According to DFT-r2SCAN, CrAlB (space group Cmcm) (no spin) has a volumetric mass density of 4.91 g/cc, a cohesion energy of 4.75 eV per atom and an electronic DOS g(EF) of 0.27 per eV per atom. According to r2SCAN+U, 6H-BaFeO3 (space group P63/mmc) has a volumetric mass density of 6.24 g/cc, an energy relative to competing phases of 21 meV/atom and an electronic DOS g(EF) of 0.21 per eV per atom. In experiments on BaFeO3 (perovskite type), the density is 6.303 g/cm³ (X-ray cell volume). According to DFT (LDA), Al2PSb (space group #115) (+1.5% uniaxial deformation along [001], cell otherwise fixed) has a harmonic average of the effective mass of holes over crystal directions of 0.230 m₀, a ΔE vs. the undeformed cell of 1.694 meV/atom and a uniaxial stress (tension positive) of 1.530 GPa. At the MACE-MPA-0 (machine-learned potential) level, In2Ag9Au (space group #123) (biaxially strained by -2.4% in the (100) plane) shows a mean atomic volume of 18.4 Å3/atom.